Simulation summary

At the DFT-r2SCAN level, Zn2Ti3O8 in #2 shows a theoretical minimum vertical gap between the valence and conduction bands of 2.83 eV.